DFT results

r2SCAN meta-GGA run on hexagonal GaRhHf (space group No. 189) finished: energy above the ground-state hull = 0.0 meV atom⁻¹, energy of cohesion = 5.75 eV/atom, electronic density of states at the Fermi level N(E_F) = 0.70 per eV per atom, Sommerfeld parameter γ from the bare DOS at E_F = 4.95 mJ/(mol K²), density = 11.77 g/cc, formation energy E_f calculated with spin–orbit coupling (SOC) = -0.875 eV/atom
r2SCAN meta-GGA run on tetragonal ZnCdGe2P4 (space group No. 82) finished: S_vib at 50 K = 23.2 J/(mol K), S_vib at 100 K = 70.4 J/(mol K), S_vib at 200 K = 157.6 J/(mol K), S_vib at 298 K = 224.0 J/(mol K), S_vib at 600 K = 354.4 J/(mol K), S_vib at 1000 K = 454.4 J/(mol K)
r2SCAN meta-GGA run on hexagonal GaZn2Mg3Y3 (space group No. 189) finished: energy above the ground-state hull = 42 meV atom⁻¹, energy of cohesion = 2.96 eV/atom, electronic density of states at the Fermi level N(E_F) = 0.63 per eV per atom, Sommerfeld parameter γ from the bare DOS at E_F = 13.41 mJ/(mol K²), density = 4.39 g/cc
PBEsol+DMFT run on orthorhombic RhLaCd2 (space group No. 63), constrained to the Mg2LaRh lattice finished: γ = 5.536 mJ/(mol K²)
PET-OMAD-S (machine-learned potential) run on cubic RuYK2O6 (space group No. 225) finished: lowest ω_opt(Γ) (< 0 if imaginary) = 92.88 cm⁻¹, average linear CTE at room temperature = 7.034 10⁻⁶/K, Grüneisen constant γ at room temperature = 1.023, heat capacity at room temperature under constant pressure = 205.2 J/(mol K), entropy at 298.15 K = 232.1 J/(mol K)
PBEsol+DMFT run on cubic PbAlNb6 (space group No. 200) finished: γ = 35.032 mJ/(mol K²)
r2SCAN meta-GGA run on orthorhombic Cu5PdSi2 (space group No. 71) finished: energy above the ground-state hull = 79 meV atom⁻¹, energy of cohesion = 4.23 eV/atom, electronic density of states at the Fermi level N(E_F) = 0.29 per eV per atom, Sommerfeld parameter γ from the bare DOS at E_F = 5.52 mJ/(mol K²), density = 8.14 g/cc
r2SCAN meta-GGA run on tetragonal Al2InNi9 (space group No. 123) finished: energy above the ground-state hull = 30 meV atom⁻¹, energy of cohesion = 4.58 eV/atom, electronic density of states at the Fermi level N(E_F) = 0.57 per eV per atom, Sommerfeld parameter γ from the bare DOS at E_F = 16.1 mJ/(mol K²), density = 8.37 g/cc
r2SCAN meta-GGA run on tetragonal MgYCa (space group No. 107) finished: energy above the ground-state hull = 75 meV atom⁻¹, energy of cohesion = 2.64 eV/atom, electronic density of states at the Fermi level N(E_F) = 1.03 per eV per atom, Sommerfeld parameter γ from the bare DOS at E_F = 7.29 mJ/(mol K²), density = 2.63 g/cc
PET-OMAD-S (machine-learned potential) run on B19 RhMo finished: lowest ω_opt(Γ) (< 0 if imaginary) = 86.99 cm⁻¹, average linear CTE at room temperature = 8.640 10⁻⁶/K, Grüneisen constant γ at room temperature = 2.343, heat capacity at room temperature under constant pressure = 47.88 J/(mol K), entropy at 298.15 K = 62.40 J/(mol K)
PBEsol+DMFT run on orthorhombic Ru2La2MgLiSi4 (space group No. 21), (001) in-plane biaxial strain of -1.5% finished: γ = 17.93 mJ/(mol K²)
PBEsol+DMFT run on hexagonal PdPt3 (space group No. 194) finished: γ = 18.044 mJ/(mol K²)